Calculated properties

Formula; Symmetry; Functional; Remark; Result
InCrZrS3; Cmcm; r2SCAN meta-GGA; -; "elastic stiffness C44 20.3 GPa; elastic stiffness C55 31.0 GPa; elastic stiffness C66 13.9 GPa"
monoclinic SrGeN2; #15; r2SCAN meta-GGA; -; "elastic stiffness C44 58.4 GPa; elastic stiffness C55 58.9 GPa; elastic stiffness C66 114 GPa; elastic stiffness C15 -0.5 GPa; elastic stiffness C25 0.1 GPa; elastic stiffness C35 -1.0 GPa"
orthorhombic Ca5In2; #72; r2SCAN meta-GGA; -; "elastic stiffness C44 23.5 GPa; elastic stiffness C55 21.1 GPa; elastic stiffness C66 24.4 GPa"
La2NiPdO6; C2/m; r²SCAN+U; elastically unstable; "elastic stiffness C44 47.9 GPa; elastic stiffness C55 79.9 GPa; elastic stiffness C66 18.8 GPa; elastic stiffness C15 -9.6 GPa; elastic stiffness C25 -25.8 GPa; elastic stiffness C35 -14.8 GPa"
monoclinic La4IrTe2Se; #10; r²SCAN+rVV10; -; elastic stiffness C46 13.0 GPa
CsLi(NH2)2; P6222; r2SCAN meta-GGA; -; "elastic stiffness C11 29.3 GPa; elastic stiffness C12 13.6 GPa; elastic stiffness C13 12.7 GPa; elastic stiffness C33 53.0 GPa; elastic stiffness C44 8.6 GPa"
orthorhombic WNi6Sb; #25; r2SCAN meta-GGA; -; "elastic stiffness C11 379 GPa; elastic stiffness C12 137 GPa; elastic stiffness C13 158 GPa; elastic stiffness C22 367 GPa; elastic stiffness C23 170 GPa; elastic stiffness C33 357 GPa"
orthorhombic HfZrIr2; #63; r2SCAN meta-GGA; -; "elastic stiffness C11 267 GPa; elastic stiffness C12 148 GPa; elastic stiffness C13 196 GPa; elastic stiffness C22 307 GPa; elastic stiffness C23 156 GPa; elastic stiffness C33 305 GPa"
Sc2Ni2Cu; Immm; r2SCAN meta-GGA; -; "elastic stiffness C11 184 GPa; elastic stiffness C12 117 GPa; elastic stiffness C13 85.3 GPa; elastic stiffness C22 177 GPa; elastic stiffness C23 80.5 GPa; elastic stiffness C33 176 GPa"
CaMn2SbO4; C2/c; r²SCAN+U; -; "elastic stiffness C44 16.0 GPa; elastic stiffness C55 57.6 GPa; elastic stiffness C66 70.3 GPa; elastic stiffness C15 13.0 GPa; elastic stiffness C25 7.5 GPa; elastic stiffness C35 -3.9 GPa"
rhombohedral TaNbV2O6; #146; r²SCAN+U and HSE06; -; "elastic stiffness C11 250 GPa; elastic stiffness C12 121 GPa; elastic stiffness C13 156 GPa; elastic stiffness C33 265 GPa; elastic stiffness C44 107 GPa; elastic stiffness C14 -25.2 GPa"
Ag2HgGeSeS3; Cm; r2SCAN meta-GGA; -; "elastic stiffness C11 89.4 GPa; elastic stiffness C12 33.1 GPa; elastic stiffness C13 50.3 GPa; elastic stiffness C22 70.4 GPa; elastic stiffness C23 42.5 GPa; elastic stiffness C33 67.5 GPa"